First-principles data

Hf2TiN (space group Cmmm, orthorhombic) was studied in PBEsol+DMFT, where its linear specific heat coefficient γ equals 6.616 mJ/(mol K²). La3CrIn3Ge2 (space group P-62m) was studied in r2SCAN meta-GGA, where its energy above hull (E_hull) equals 23 meV/atom, its cohesive energy per atom equals 4.04 eV atom⁻¹, its density of states at the Fermi level equals 0.33 per eV per atom, its γ_band equals 6.93 mJ/(mol K²) and its calculated density equals 7.00 g/cm3. Within r2SCAN meta-GGA, Y2VPO8 (space group I-4m2) is found to have an average linear thermal expansion coefficient at 300 K of 4.104 ppm/°C, an α_⊥c(300 K) of 3.272 ppm/°C, a linear thermal expansion coefficient parallel to the c axis at 300 K of 5.768 ppm/°C, an overall Grueneisen parameter (T = 300 K) of 0.751, a heat capacity at 300 K under constant pressure of 210.0 J/(mol K) and an entropy at 298.15 K of 205.8 J/(mol K). YGeAsO6 (space group P312, trigonal) was studied in r2SCAN, quasi-harmonic to first order, at constant pressure, with the electrons' part, if any, where its r2SCAN isobaric heat capacity at 300 K equals 159.3 J/(mol K). L21 TiFe2Ga (+1.5% biaxial strain in the (001) plane) was studied in PBEsol+DMFT, where its linear specific heat coefficient γ equals 25.392 mJ/(mol K²). RhSi2O(PO4)3 (space group P321, trigonal) was studied in r2SCAN meta-GGA, where its phonon contribution to the entropy (T = 50 K) equals 19 J/(mol K), its phonon contribution to the entropy (T = 100 K) equals 65 J/(mol K), its phonon contribution to the entropy (T = 200 K) equals 173 J/(mol K), its phonon contribution to the entropy (T = 298 K) equals 272 J/(mol K), its phonon contribution to the entropy (T = 600 K) equals 511 J/(mol K) and its phonon contribution to the entropy (T = 1000 K) equals 728 J/(mol K). SmRe2 (space group P63/mmc) was studied in r2SCAN meta-GGA (remark: 4f levels left out), where its density of states at the Fermi level equals 0.78 per eV per atom, its γ_band equals 5.49 mJ/(mol K²), its calculated density equals 15.19 g/cm3 and its DOS at the Fermi level (SOC included) equals 0.81 per eV per atom. Within r2SCAN meta-GGA, Mg2IrGe2 (space group P4/mbm, tetragonal) is found to have an energy above hull (E_hull) of 26 meV/atom, a cohesive energy per atom of 4.06 eV atom⁻¹, a density of states at the Fermi level of 0.15 per eV per atom, a γ_band of 1.75 mJ/(mol K²), a calculated density of 7.52 g/cm3 and a DFT+SOC formation energy of -0.391 eV atom⁻¹. Within r2SCAN meta-GGA, RbCu2TeSe (space group I4mm, tetragonal) is found to have an energy above hull (E_hull) of 0.0 meV/atom, a cohesive energy per atom of 3.25 eV atom⁻¹, a density of states at the Fermi level of 0.29 per eV per atom, a γ_band of 3.35 mJ/(mol K²), a calculated density of 5.65 g/cm3 and a DFT+SOC formation energy of -0.585 eV atom⁻¹. Within PET-OMat, harmonic, at constant volume, on a structure that the potential relaxed and DFT didn't, ZrNb2O5 (space group R-3, rhombohedral) is found to have a harmonic phonon heat capacity at 298 K calculated with a machine-learned potential of 156.0 J/(mol K). Within r2SCAN meta-GGA, CaLa5Ga6 (space group Cmmm) is found to have an energy above hull (E_hull) of 77 meV/atom, a cohesive energy per atom of 3.83 eV atom⁻¹, a density of states at the Fermi level of 0.53 per eV per atom, a γ_band of 15.1 mJ/(mol K²) and a calculated density of 6.04 g/cm3. Ta3Mo4 (space group I4mm, tetragonal) was studied in PBEsol+DMFT, where its linear specific heat coefficient γ equals 9.044 mJ/(mol K²). Within r2SCAN meta-GGA, CaMg2Au8 (space group C2/m, monoclinic) is found to have an energy above hull (E_hull) of 43 meV/atom, a cohesive energy per atom of 3.46 eV atom⁻¹, a density of states at the Fermi level of 0.24 per eV per atom, a γ_band of 6.2 mJ/(mol K²), a calculated density of 13.83 g/cm3 and a DFT+SOC formation energy of -0.470 eV atom⁻¹. Ti3Rh2Ga3 (space group P-62m, hexagonal) was studied in r2SCAN meta-GGA, where its energy above hull (E_hull) equals 73 meV/atom, its cohesive energy per atom equals 4.85 eV atom⁻¹, its density of states at the Fermi level equals 0.41 per eV per atom, its γ_band equals 7.68 mJ/(mol K²) and its calculated density equals 7.47 g/cm3. Within r2SCAN meta-GGA, Cu9Al4 with Ag on 18 of 36 Cu sites and Zn on 5 of 16 Al sites is found to have a reaction volume change ΔV/V_0 (elements → compound) of -1.98 %, a formation enthalpy of -0.0853 eV/atom and an energy with respect to the most stable combination of other phases of 0.051 eV/atom. Within r2SCAN meta-GGA, Ag4Zn3Ga4 (space group Pmmm, orthorhombic) is found to have an energy above hull (E_hull) of 66 meV/atom, a cohesive energy per atom of 2.44 eV atom⁻¹, a density of states at the Fermi level of 0.29 per eV per atom, a γ_band of 7.6 mJ/(mol K²) and a calculated density of 8.19 g/cm3. Mg5Pd10Si16 (space group F-43m, cubic) was studied in r2SCAN meta-GGA, where its energy above hull (E_hull) equals 3 meV/atom, its cohesive energy per atom equals 4.46 eV atom⁻¹, its density of states at the Fermi level equals 0.20 per eV per atom, its γ_band equals 14.6 mJ/(mol K²) and its calculated density equals 5.46 g/cm3. Cs2PaMo3O12 (space group R-3m, rhombohedral) was studied in r2SCAN meta-GGA, where its energy above hull (E_hull) equals 58 meV/atom, its cohesive energy per atom equals 5.74 eV atom⁻¹, its density of states at the Fermi level equals 0.33 per eV per atom, its γ_band equals 14.0 mJ/(mol K²), its calculated density equals 5.50 g/cm3 and its DFT+SOC formation energy equals -2.487 eV atom⁻¹. TaVGa2 (space group Amm2) (-0.8% biaxial strain in the (001) plane) was studied in PBEsol+DMFT, where its linear specific heat coefficient γ equals 3.728 mJ/(mol K²). Within PET-OMAD-S (machine-learned potential), chalcopyrite BeSnAs2 (space group I-42d) is found to have a frequency of the lowest Γ-point optical mode (negative values denote imaginary frequencies) of 74.94 1/cm, an average linear thermal expansion coefficient at 300 K of 5.414 ppm/°C, an overall Grueneisen parameter (T = 300 K) of 0.621, a heat capacity at 300 K under constant pressure of 87.52 J/(mol K) and an entropy at 298.15 K of 120.32 J/(mol K). YCu4In (space group F-43m, cubic) was studied in PET-OMAD-S (machine-learned potential), where its frequency of the lowest Γ-point optical mode (negative values denote imaginary frequencies) equals 101.3 1/cm, its average linear thermal expansion coefficient at 300 K equals 17.38 ppm/°C, its overall Grueneisen parameter (T = 300 K) equals 2.053, its heat capacity at 300 K under constant pressure equals 148.20 J/(mol K) and its entropy at 298.15 K equals 219.72 J/(mol K). Within r2SCAN meta-GGA, YMnFeGe2 (space group I-4m2) is found to have an energy above hull (E_hull) of 9 meV/atom, a cohesive energy per atom of 4.48 eV atom⁻¹, a density of states at the Fermi level of 0.19 per eV per atom, a γ_band of 2.25 mJ/(mol K²) and a calculated density of 6.66 g/cm3. Within PBEsol+DMFT, hexagonal Ni3N is found to have a linear specific heat coefficient γ of 7.964 mJ/(mol K²). Within r2SCAN meta-GGA, TiGa2Al (space group I4/mmm, tetragonal) is found to have an energy above hull (E_hull) of 48 meV/atom, a cohesive energy per atom of 3.88 eV atom⁻¹, a density of states at the Fermi level of 0.36 per eV per atom, a γ_band of 3.40 mJ/(mol K²) and a calculated density of 5.81 g/cm3.